DFT results

## Li3NbO4 (I-43m), O vacancy, site 24g at 0.12 0.12 0.64
HSE06 hybrid DFT results
remark: further charges may be stable
(2+/+) defect level above the top of the valence band: 3.54 eV
(2+/+) defect level below the bottom of the conduction band: 2.10 eV
(+/0) defect level above the top of the valence band: 4.47 eV
(+/0) defect level below the bottom of the conduction band: 1.17 eV

## In6NPSb4 (Pmm2, #25), neutral Vac_In (next to 2 N), vs. pure elements, 24 atoms/cell
PET-OMAD-S (machine-learned potential) results
E_form: 2.11 eV

## NpBr2Cl2 (Cmmm)
r²SCAN+rVV10 results
electron density-of-states effective mass: 11 m₀
conduction-band effective DOS at room temperature: 9.7e+20 cm⁻³
energy difference from the first conduction band to the next with the same spin: 0.09 eV
effective mass of a hole (m*h): 4.4 m₀
mh* (DOS): 5.4 m₀
effective valence band density of states (300 K): 3.1e+20 cm⁻³

## TlInTe2(100) (I4/mcm) on top of CaCd2P2(0001) (P-3m1)
r²SCAN+rVV10 results
work of separation W_sep: 0.365 J/m2
shortest nearest-neighbour distance across the interface: 2.95 Å
interface dipole Δ: 0.231 eV

## (1 1 0) ordered CuAlTe1.5S0.5 surface (C2, #5), Cu termination above Te and, on the other side, Te termination above Al
r²SCAN+rVV10 results
mean E_surf: 0.53 J/m2
mean tensile surface stress τ (in-plane average): 0.4 N/m

## Rb2TbYO4 (P-3m1, #164)
r2SCAN meta-GGA results
remark: 4f levels left out
energy above the convex hull: 0.0 meV/atom
density: 5.84 g/cm3

## TcIr (P-6m2)
r2SCAN meta-GGA results
shear modulus μ: 210 GPa
modulus of elasticity: 528 GPa

## HoNiSb(110) (F-43m) on PrScO3(100) (Pnma)
r²SCAN+rVV10 with HSE06 band edges results
remark: 4f levels left out
VBO (HoNiSb − PrScO3): 3.53 eV
CBO (HoNiSb − PrScO3): -2.12 eV

## Ba2MgB6O12 (R-3, #148), positive charge carriers (holes)
r²SCAN+SOC results
highest power factor normalised by the relaxation time at room temperature: 16 ×10¹⁰ W/(m K² s)
highest power factor normalised by the relaxation time at 600 K: 19 ×10¹⁰ W/(m K² s)
highest power factor normalised by the relaxation time at 900 K: 19 ×10¹⁰ W/(m K² s)

## AgZn6Al2 (C2/m, #12)
r2SCAN meta-GGA results
ΔEf: 0.02 eV per atom

## ordered Ti2In0.5Al0.5N (P-6m2, #187)
r2SCAN meta-GGA results
magnitude of e²qQ/h at the Al site: 15.1 MHz
highest nuclear quadrupole resonance frequency of aluminum: 4.52 MHz
Vzz at the N nucleus: 0.10 ×10²¹ V/m²
ηQ(N): 0.00
magnitude of e²qQ/h at the N site: 0.048 MHz
highest nuclear quadrupole resonance frequency of nitrogen: 0.036 MHz

## LaCo2In5 (Immm, #71)
r2SCAN meta-GGA results
C11: 115 GPa
C12: 50.3 GPa
C13: 38.3 GPa
C22: 114 GPa
C23: 56.1 GPa
C33: 102 GPa